First-principles data

Formula & Symmetry & Functional & Result \\
\hline
Ba(BF4)(PF6) & P-62m & r2SCAN shifted to the HSE06 gap & photon energy at which the direct absorption coefficient reaches 1 μm⁻¹ 10.90 eV; theoretical energy difference ΔE (absorption onset minus band gap) 0.88 eV; photon energy at which the direct absorption coefficient reaches 10 μm⁻¹ 11.55 eV; α_dir(589 nm) 0.00 per μm; theoretical maximum power conversion efficiency of a 0.5 μm thick solar cell from direct absorption 0.0 % \\
LaMoO4F & C2/m & r2SCAN meta-GGA & volume per atom 18.6 Å³/atom \\
LaYSbAs & R3m & HSE06 hybrid DFT & theoretical band-gap energy 0.00 eV \\
CaScInO4 & Pnma & HSE06 hybrid DFT & ΔHf -2.79 eV per atom \\
Y2CuSi3 & Imm2 & r2SCAN meta-GGA & G-modulus 70.5 GPa; elastic modulus 173 GPa; Poisson's ratio 0.23; calculated density 4.83 g/cm^3; inverse volume compressibility 105 GPa; universal anisotropy 0.33 \\
Rb2AgRhF6 & Fm-3m & r2SCAN meta-GGA & G-modulus 18.3 GPa; elastic modulus 49.7 GPa; Poisson's ratio 0.35; calculated density 5.04 g/cm^3; inverse volume compressibility 57.1 GPa; universal anisotropy 1.0 \\
Na2PdSe2 & Cmc21 & r2SCAN meta-GGA & shortest Pd–Se bond length 2.48 Å; shortest Na–Se bond length 2.94 Å \\
TaIr contact to beryllium telluride (110) & - & r2SCAN meta-GGA & interfacial energy γ 1.51 J/m² \\